First-principles data

- Y2CoNi3As4 (P-4m2): r2SCAN plasma frequency ωp 3.46 eV, root-mean-square Fermi velocity 5.54 ×10⁵ m/s, interconnect figure of merit ρλ 24.2 ×10⁻¹⁶ Ω m², lowest Drude plasma frequency 2.95 eV, largest intraband plasma frequency 3.69 eV, resistivity × MFP along the best axis 21.3 ×10⁻¹⁶ Ω m²
- CdCuCe (P-62m, no. 189): r2SCAN plasma frequency ωp 3.33 eV, root-mean-square Fermi velocity 3.25 ×10⁵ m/s, interconnect figure of merit ρλ 16.1 ×10⁻¹⁶ Ω m², lowest Drude plasma frequency 2.94 eV, largest intraband plasma frequency 3.98 eV, resistivity × MFP along the best axis 10.9 ×10⁻¹⁶ Ω m²
- OsAmSr2O6 (P2_1/c, no. 14): r2SCAN plasma frequency ωp 0.14 eV, root-mean-square Fermi velocity 0.97 ×10⁵ m/s, lowest Drude plasma frequency 0.11 eV, largest intraband plasma frequency 0.16 eV, transport spin polarisation 100 %
- ZnPtHf2 (Amm2, no. 38): r2SCAN plasma frequency ωp 3.86 eV, root-mean-square Fermi velocity 3.88 ×10⁵ m/s, interconnect figure of merit ρλ 13.6 ×10⁻¹⁶ Ω m², lowest Drude plasma frequency 3.19 eV, largest intraband plasma frequency 4.66 eV, resistivity × MFP along the best axis 10.8 ×10⁻¹⁶ Ω m²
- Sn5Ni5NbTi4 (R3m, no. 160): r2SCAN plasma frequency ωp 1.68 eV, root-mean-square Fermi velocity 2.48 ×10⁵ m/s, interconnect figure of merit ρλ 43.9 ×10⁻¹⁶ Ω m², lowest Drude plasma frequency 1.03 eV, largest intraband plasma frequency 1.92 eV, resistivity × MFP along the best axis 33.8 ×10⁻¹⁶ Ω m²
- Cu2C2N3H2Cl2 (Imma, no. 74): r2SCAN plasma frequency ωp 0.18 eV, root-mean-square Fermi velocity 0.79 ×10⁵ m/s, lowest Drude plasma frequency 0.11 eV, largest intraband plasma frequency 0.24 eV, resistivity × MFP along the best axis 739 ×10⁻¹⁶ Ω m², transport spin polarisation -100 %
- Ru2CoLa8 (C2/m, no. 12): r2SCAN plasma frequency ωp 2.00 eV, root-mean-square Fermi velocity 2.25 ×10⁵ m/s, interconnect figure of merit ρλ 29.9 ×10⁻¹⁶ Ω m², lowest Drude plasma frequency 1.65 eV, largest intraband plasma frequency 2.33 eV, resistivity × MFP along the best axis 23.0 ×10⁻¹⁶ Ω m²
- Zn6PtPd5 (Immm, no. 71): r2SCAN plasma frequency ωp 6.60 eV, root-mean-square Fermi velocity 9.15 ×10⁵ m/s, interconnect figure of merit ρλ 10.9 ×10⁻¹⁶ Ω m², lowest Drude plasma frequency 5.36 eV, largest intraband plasma frequency 7.20 eV, resistivity × MFP along the best axis 8.73 ×10⁻¹⁶ Ω m²
- Sn3Co2La7 (Cmmm, no. 65): r2SCAN plasma frequency ωp 2.30 eV, root-mean-square Fermi velocity 3.78 ×10⁵ m/s, interconnect figure of merit ρλ 38.8 ×10⁻¹⁶ Ω m², lowest Drude plasma frequency 0.90 eV, largest intraband plasma frequency 3.34 eV, resistivity × MFP along the best axis 20.3 ×10⁻¹⁶ Ω m²
- La4SBr5 (C2/m, no. 12): r²SCAN+rVV10 plasma frequency ωp 1.70 eV, root-mean-square Fermi velocity 3.69 ×10⁵ m/s, interconnect figure of merit ρλ 79.0 ×10⁻¹⁶ Ω m², lowest Drude plasma frequency 0.42 eV, largest intraband plasma frequency 2.78 eV, resistivity × MFP along the best axis 35.0 ×10⁻¹⁶ Ω m²
- Bi5PdSr8 (I-4, no. 82): r²SCAN+rVV10 plasma frequency ωp 1.19 eV, root-mean-square Fermi velocity 1.66 ×10⁵ m/s, interconnect figure of merit ρλ 65.0 ×10⁻¹⁶ Ω m², lowest Drude plasma frequency 1.03 eV, largest intraband plasma frequency 1.26 eV, resistivity × MFP along the best axis 60.9 ×10⁻¹⁶ Ω m²
- Sc4GeAs2P (P2/m): r2SCAN plasma frequency ωp 3.24 eV, root-mean-square Fermi velocity 5.57 ×10⁵ m/s, interconnect figure of merit ρλ 27.7 ×10⁻¹⁶ Ω m², lowest Drude plasma frequency 2.91 eV, largest intraband plasma frequency 3.67 eV, resistivity × MFP along the best axis 20.3 ×10⁻¹⁶ Ω m²
- Mg7Ca (Fm-3m, no. 225): r2SCAN plasma frequency ωp 7.04 eV, root-mean-square Fermi velocity 9.50 ×10⁵ m/s, interconnect figure of merit ρλ 9.77 ×10⁻¹⁶ Ω m²
- ZrRu6Al5 (Immm): r2SCAN plasma frequency ωp 4.31 eV, root-mean-square Fermi velocity 3.50 ×10⁵ m/s, interconnect figure of merit ρλ 10.5 ×10⁻¹⁶ Ω m², lowest Drude plasma frequency 3.80 eV, largest intraband plasma frequency 4.66 eV, resistivity × MFP along the best axis 9.67 ×10⁻¹⁶ Ω m²
- Pt6Ni5Ta (Cmmm, no. 65): r2SCAN plasma frequency ωp 4.29 eV, root-mean-square Fermi velocity 3.52 ×10⁵ m/s, interconnect figure of merit ρλ 11.2 ×10⁻¹⁶ Ω m², lowest Drude plasma frequency 4.03 eV, largest intraband plasma frequency 4.45 eV, resistivity × MFP along the best axis 10.5 ×10⁻¹⁶ Ω m²
- Sn3Pd4Ca4 (C2/c, no. 15): r2SCAN plasma frequency ωp 2.65 eV, root-mean-square Fermi velocity 4.04 ×10⁵ m/s, interconnect figure of merit ρλ 30.7 ×10⁻¹⁶ Ω m², lowest Drude plasma frequency 2.31 eV, largest intraband plasma frequency 3.05 eV, resistivity × MFP along the best axis 23.4 ×10⁻¹⁶ Ω m²